DFT results

[optB88-vdW] Hf4SSe7 (P3m1), +1% biaxial strain in the (0001) plane: mean in-plane stress, positive in tension = 1.377 GPa